SrAg2S2 (I41/amd)
functional: GGA-PBEsol
Debye temperature from elastic wave velocities: 211.8 K